r²SCAN gives vanadium ruthenium silicide (V5RuSi2) (space group No. 115) an energy above hull of 0.0 meV/atom, a cohesive energy of 5.51 eV/atom, a states at Fermi level of 0.48 per eV per atom, an unenhanced Sommerfeld coefficient of 9.12 mJ/(mol K²) and a density of 6.74 g/cm³.
r²SCAN gives the Ba-Ca compound Ba3Ca4 (space group No. 139) an energy above hull of 22 meV/atom, a cohesive energy of 2.04 eV/atom, a states at Fermi level of 0.72 per eV per atom, an unenhanced Sommerfeld coefficient of 11.90 mJ/(mol K²) and a density of 2.56 g/cm³.